ScBiSb2Te6 (Pm) / PET-OMAD-S+D3(BJ) (machine-learned potential) / unit-cell volume (Z = 1) 295.4 Å³
FePdF6 (P2/c) / r2SCAN / unit-cell volume 201.4 Å³ / number of formula units Z 2 / volume per atom 12.59 Å³
Ca5Au2Ge2 (Cmce) / r2SCAN / unit-cell volume 942.1 Å³ / number of atoms in the cell 36
SrCaMg4 (P6_3mc) / PET-MAD-S 1.6 (machine-learned potential) / unit-cell volume 364.2 Å³ / number of formula units Z 2
Ru7Pt (P4/mmm) / PBEsol / unit-cell volume (Z = 1) 108.3 Å³
UOsB4 (Cmmm) / PBEsol / unit-cell volume 238.5 Å³ / number of formula units Z 4
alpha-quartz GeO2 / r2SCAN / unit-cell volume 122.3 Å³ / number of atoms in the cell 9
Fe9AuSn2 (Cmmm) / PBEsol / unit-cell volume (24 atoms) 311.7 Å³
Nb2TiPdSi4 (Pm) / PET-OMat-S (machine-learned potential) / unit-cell volume 122.3 Å³ / number of atoms in the cell 8
TbScTa2O8 (P2) / r2SCAN / unit-cell volume (12 atoms) 145.9 Å³
LiRu2Si (Fm-3m) / PBE / unit-cell volume 195.4 Å³ / number of formula units Z 4 / volume per atom 12.21 Å³
Ge2TeS (P4/mmm) / PBEsol / unit-cell volume (4 atoms) 90.37 Å³ / volume per atom 22.59 Å³
CuAuBr4 (P-1) / r2SCAN+rVV10 / unit-cell volume (Z = 2) 332.2 Å³
HfAsTe (Immm) / r2SCAN / unit-cell volume (12 atoms) 270.0 Å³
VSiC2 (R3m) / PET-MAD-S 1.6 (machine-learned potential) / unit-cell volume (hexagonal axes, 12 atoms) 130.6 Å³ / volume per atom 10.88 Å³
CaB3C3 (R3m) / PBEsol / unit-cell volume (hexagonal axes, 21 atoms) 208.2 Å³ / volume per atom 9.916 Å³